crystal; space group; system; method; remark; result
Ca2AgBiTe4; P2/m; -; AM05; -; theoretical Eg 0.3 eV
Ba2Nb6O15(TeO3)2; C2/m; electrons; HSE06+SOC; -; "(PF/τ)_max (300 K) 23 ×10¹⁰ W/(m K² s); (PF/τ)_max (600 K) 44 ×10¹⁰ W/(m K² s); (PF/τ)_max (900 K) 58 ×10¹⁰ W/(m K² s)"
Cu3Ta7O19; P63/m; -; r2SCAN shifted to the HSE06 gap; -; "long-wavelength refractive index 2.30; optical permittivity ε_opt 5.31; RI at 589 nm 2.42; static electronic birefringence 0.053; birefringence (λ = 589 nm) 0.102; E_onset (direct absorption, α = 1/μm) 2.88 eV"
GaN (gallium nitride); -; C substituting for N adjacent to B substituting for Ga; HSE06; -; spin magnetic moment in the 0 charge state 1 μ_B
ScGe2 (scandium germanide); Cmcm; (0 2 1)-oriented surface; LDA; -; γ_surf 1.4 J/m²
intermetallic Ba2AgGa3Al4; P-4m2; -; r2SCAN; -; theoretical Eg 0.0 eV
Ir2NiPtCu6; Pm; -; r2SCAN; -; near-Fermi-level density of states (DOS, window half-width ≈ 0.4 eV) 0.684 states/eV per atom
Ca3Mg2Cu2As4 (calcium magnesium copper arsenide); P-3m1; -; TASK; -; electron effective mass 0.47 m₀
amorphous W64N36; -; -; r2SCAN; a learned potential made the glass; "specific heat capacity in the harmonic approximation at 100 K 0.0969 J/(g K); specific heat capacity in the harmonic approximation at 150 K 0.125 J/(g K); specific heat capacity in the harmonic approximation at 200 K 0.144 J/(g K); specific heat capacity in the harmonic approximation at 250 K 0.158 J/(g K); specific heat capacity in the harmonic approximation at room temperature 0.168 J/(g K); specific heat capacity in the harmonic approximation at 400 K 0.180 J/(g K)"
intermetallic Ru2AlSn; P4/mmm; -; r2SCAN; -; theoretical band gap with SOC 0.00 eV
ZnGeSe3; R-3; -; PBEsol; -; mean atomic volume 22 Å³/atom
Zr3C2N; P-3m1; -; r2SCAN; -; mean atomic volume 13 Å³/atom
intermetallic La8NiCu2; C2/m; -; r2SCAN; -; incompressibility 39 GPa
ScZr2Co3; P-3m1; -; r2SCAN+SOC; -; "magnetic anisotropy energy density 0.055 MJ/m³; magnetic anisotropy energy (MAE) 0.011 meV per magnetic atom; anisotropy field 0.55 T; κ (magnetic hardness) 1.03; theoretical maximum energy product 13 kJ/m³; spin magnetization 0.26 T"
Ba2SnGeSe5; Cmc21; -; r2SCAN+rVV10; -; theoretical band gap with SOC 0.00 eV
crystalline W3TaC4 in contact with ZrO2, interfacial oxygen 2 nm⁻²; -; -; r2SCAN with HSE06 band edges; "a learned potential made the glass; doubtful"; p-type SBH 3.259 eV